tetragonal SrLa2Zn (P4/mmm) was studied in r²SCAN, where its bulk modulus equals 27 GPa.

Within r²SCAN, CuSiF6 (P-1) is found to have a bulk modulus of 42 GPa.